{"compound": "HoO3Rh perovskite", "method": "DFT-r2SCAN", "cell volume (Z = 4) [Å³]": 225.4}
{"compound": "AlGaN4P2", "space_group": "P1, #1", "method": "DFT-HSE06", "unit cell volume (8 atoms) [Å³]": 104.9}
{"compound": "KTaO3", "space_group": "R3m", "method": "DFT-PBE", "unit cell volume (hexagonal axes, Z = 3) [Å³]": 196.5}
{"compound": "GaH6Li3", "space_group": "C2/m, #12", "method": "DFT-r2SCAN", "remark": "doubtful", "unit cell volume [Å³]": 168.5, "number of formula units Z": 2, "volume per atom [Å³]": 8.423}
{"compound": "O6SbYZn2", "space_group": "R3, #146", "method": "r²SCAN+D3(BJ)", "volume of the conventional unit cell (hexagonal axes) [Å³]": 353.3, "number of formula units Z": 3, "volume per atom [Å³]": 11.78}
{"compound": "PdPt3Ag2S6", "space_group": "C2/m", "method": "MACE-MPA-0 (machine-learned potential)", "volume of the unit cell (24 atoms) [Å³]": 466.1, "volume per atom [Å³]": 19.42}
{"compound": "KLaO6V2", "space_group": "P4/mmm, #123", "method": "MACE-MPA-0 (machine-learned potential)", "unit cell volume [Å³]": 120.3, "number of atoms in the cell": 10}
{"compound": "Co2CrMoTi4", "space_group": "P4/mmm, #123", "method": "DFT-r2SCAN", "volume of the unit cell (8 atoms) [Å³]": 114.7, "volume per atom [Å³]": 14.33}
{"compound": "AlB2-type B2Ti", "space_group": "P6/mmm, #191", "method": "DFT-PBEsol", "cell volume (3 atoms) [Å³]": 25.12}
{"compound": "Cd2O5Zn3", "space_group": "R3m, #160", "method": "DFT-PBE", "unit cell volume (hexagonal axes) [Å³]": 423.9, "number of formula units Z": 3}
{"compound": "Ti2Pt3Ni3", "space_group": "Pmmm", "method": "EAM (force field)", "cell volume [Å³]": 109.9, "number of atoms in the cell": 8}
{"compound": "NaPd", "space_group": "P6_3/mmc, #194", "method": "DFT-r2SCAN", "volume of the conventional unit cell (4 atoms) [Å³]": 95.72}
{"compound": "CdHg3Se4", "space_group": "Pmn2_1, #31", "method": "SevenNet-0+D3(BJ) (machine-learned potential)", "cell volume V [Å³]": 471.4, "number of atoms in the cell": 16}
{"compound": "Cr5Ge3", "space_group": "I4/mcm, #140", "method": "MS2", "conventional cell volume [Å³]": 417.9, "number of atoms in the cell": 32}
{"compound": "CNNb2", "space_group": "P4/nmm, #129", "method": "PET-OMAD-S (machine-learned potential)", "cell volume V [Å³]": 86.44, "number of formula units Z": 2, "volume per atom [Å³]": 10.81}
{"compound": "As3Cl3S2Se", "space_group": "R3, #146", "method": "rVV10", "unit cell volume (hexagonal axes, Z = 3) [Å³]": 637.7}
{"compound": "BiFS2Sr", "space_group": "P4/nmm, #129", "method": "r²SCAN+D3(BJ)", "volume of the conventional unit cell (10 atoms) [Å³]": 225.8, "volume per atom [Å³]": 22.58}
{"compound": "C10H6F2AuI4N2", "space_group": "P-1, #2", "method": "r²SCAN+D3(BJ)", "unit-cell volume [Å³]": 426.7, "number of atoms in the cell": 25}
{"compound": "Hg4TeSeS2", "space_group": "Cm", "method": "SevenNet-l3i5 (machine-learned potential)", "unit cell volume [Å³]": 484.5, "number of atoms in the cell": 16, "volume per atom [Å³]": 30.28}
{"compound": "B2 AlRh", "space_group": "Pm-3m", "method": "MACE-MPA-0 (machine-learned potential)", "conventional cell volume [Å³]": 27.03, "number of formula units Z": 1}
{"compound": "BrSbSr2", "space_group": "R-3m, #166", "method": "DFT-r2SCAN", "unit cell volume (hexagonal axes, Z = 3) [Å³]": 444.0}
{"compound": "Al3AsInSb3", "space_group": "R3m, #160", "method": "DFT (LDA)", "unit cell volume (hexagonal axes) [Å³]": 675.3, "number of formula units Z": 3}
{"compound": "C3Ta2V", "space_group": "P4/nmm, #129", "method": "DFT-HSE06", "unit cell volume [Å³]": 124.6, "number of formula units Z": 2}
{"compound": "CrO6Sn2", "space_group": "Pca2_1, #29", "method": "r²SCAN+U+rVV10", "unit cell volume (72 atoms) [Å³]": 785.5}
{"compound": "CuGaSeTe", "space_group": "R3m, #160", "method": "rVV10", "unit cell volume (hexagonal axes) [Å³]": 610.1, "number of formula units Z": 6}
{"compound": "EuF3Li", "space_group": "P6_3/m, #176", "method": "DFT-r2SCAN", "conventional cell volume (Z = 2) [Å³]": 113.2}
{"compound": "AsBaP", "space_group": "P2_1/m, #11", "method": "HSEsol", "remark": "doubtful: it relaxed to a cell whose proportions differ from the given one's by over 8%", "unit-cell volume (6 atoms) [Å³]": 158.8}
{"compound": "GePtZr", "space_group": "F-43m, #216", "method": "PET-OMAD-S (machine-learned potential)", "unit cell volume (Z = 4) [Å³]": 230.7}
{"compound": "CdHg4Se5", "space_group": "Imm2", "method": "DFT-PBEsol", "unit cell volume [Å³]": 577.4, "number of formula units Z": 2}
{"compound": "LaPt2Al2", "space_group": "P4/nmm", "method": "DFT-r2SCAN", "cell volume (Z = 2) [Å³]": 195.0}
{"compound": "Al4CuIr", "space_group": "I422, #97", "method": "PET-MAD-S 1.6 (machine-learned potential)", "unit cell volume (Z = 2) [Å³]": 181.7}
{"compound": "Pt2HgCd", "space_group": "I4/mmm", "method": "DFT-r2SCAN", "volume of the conventional unit cell [Å³]": 138.4, "number of formula units Z": 2, "volume per atom [Å³]": 17.30}